Calculated properties

Within r²SCAN, BaCuGe2 [R-3m] is found to have an energy above the convex hull of 106 meV/atom, a cohesive energy of 3.79 eV per atom, a N(EF) of 0.30 per eV per atom, a γ_bare of 2.80 mJ/(mol K²) and a ρ of 6.28 g/cc.